BiPbAsO₆ [P312] / MACE-MPA-0 (machine-learned potential) / unit cell volume (Z = 1) 135.1 Å³
tetragonal InTlTe₂ [I4/mcm] / DFT-HSE06 / cell volume V (Z = 4) 541.9 Å³ / volume per atom 33.87 Å³
W₂TaC₃ [P-6m2] / PET-OMat-S (machine-learned potential) / unit cell volume 65.30 Å³ / number of formula units Z 1 / volume per atom 10.88 Å³
Tl2TeSe2 [Imm2] / r2SCAN+rVV10 / volume of the conventional unit cell 298.1 Å³ / number of formula units Z 2
MoW₂Ta [Pm] / DFT-r2SCAN / cell volume (Z = 1) 65.04 Å³
ZnHf₅ [P-62m] / DFT-PBEsol / cell volume V 121.8 Å³ / number of formula units Z 1
Ga₃InPSb₃ [P3m1] / DFT (LDA) / cell volume (8 atoms) 216.9 Å³
Co [Pm-3n] / DFT-HSE06 / unit cell volume 94.29 Å³ / number of atoms in the cell 8
Mo5As4 [I4/m] / DFT-r2SCAN / volume of the unit cell 304.9 Å³ / number of atoms in the cell 18
In4AsSb3 [Amm2] / DFT (LDA) / conventional cell volume 508.0 Å³ / number of formula units Z 2
TiRu [R-3m] / AM05 / conventional cell volume (hexagonal axes) 85.04 Å³ / number of formula units Z 3
Pd₆RhTa [I4/mmm] / DFT-r2SCAN / volume of the conventional unit cell 239.0 Å³ / number of atoms in the cell 16
NaSi₂BO₆ [C2] / DFT-r2SCAN / volume of the unit cell (Z = 4) 475.2 Å³
In₃ZnAsSe₄ [R3m] / r2SCAN+rVV10 / volume of the unit cell (hexagonal axes, 81 atoms) 2359 Å³ / volume per atom 29.12 Å³
Au₂Ca₂STeF₂ [P4mm] / vdW-DF3-opt1 / volume of the unit cell (8 atoms) 147.0 Å³
elpasolite InLiK₂F₆ / PBE0 / conventional cell volume 568.8 Å³ / number of atoms in the cell 40 / volume per atom 14.22 Å³
CsTh2Pa2As5 [R-3m] / DFT-PBE / cell volume V (hexagonal axes, 30 atoms) 875.7 Å³
Ga₄Mg₇ [P-6m2] / DFT-r2SCAN / unit-cell volume 219.9 Å³ / number of atoms in the cell 11
Al₃YN₄ [Cm] / DFT-r2SCAN / volume of the unit cell (16 atoms) 195.5 Å³
NiCo₂FeB₂ [Fmm2] / HISS / volume of the unit cell 215.1 Å³ / number of formula units Z 4
Bi₇AgO₈Cl₈ [P4mm] / HSE06+D3 / conventional cell volume (Z = 1) 429.8 Å³
MnBaSb₂ [I4/mmm] / WC / unit cell volume 464.5 Å³ / number of formula units Z 4
GaBAs₂ [R3m] / DFT-r2SCAN / unit-cell volume (hexagonal axes) 217.7 Å³ / number of atoms in the cell 12 / volume per atom 18.14 Å³
Hf₇PdGe₁₆O₄₈ [P2] / DFT-r2SCAN / unit cell volume 995.0 Å³ / number of formula units Z 1
WVSi₂ [P2₁/m] / DFT-r2SCAN / volume of the unit cell (8 atoms) 109.4 Å³
Ca₆SSe₃Te₂ [C2/m] / DFT-r2SCAN / unit-cell volume 665.5 Å³ / number of formula units Z 2
CoCuTe4 [P21/c] / PET-OMat-S (machine-learned potential) / unit cell volume 272.3 Å³ / number of formula units Z 2
Zn₄Cd₆Sr [P-6m2] / optB86b-vdW / cell volume V 230.8 Å³ / number of atoms in the cell 11 / volume per atom 20.98 Å³
MnCrMo₂ [Fm-3m] / DFT-PBEsol / unit-cell volume 209.3 Å³ / number of formula units Z 4
CaSr₃N₄H₂ [P1] / BEEF-vdW / volume of the conventional unit cell 177.9 Å³ / number of formula units Z 1
CoNiGe4 [R-3m] / MACE-MPA-0 (machine-learned potential) / conventional cell volume (hexagonal axes) 279.5 Å³ / number of formula units Z 3 / volume per atom 15.53 Å³
spodumene (AlLiSi₂O₆) / SevenNet-l3i5 (machine-learned potential) / cell volume V (40 atoms) 402.5 Å³